r2SCAN+rVV10 with HSE06 band edges run on ordered Mg0.25Cd0.75Se (P-43m, cubic), Cd vacancy defect finished: zero-phonon line (ZPL) for electron capture at q = +2 = 1.13 eV, relaxation energy for electron capture in charge state +2 = 1.26 eV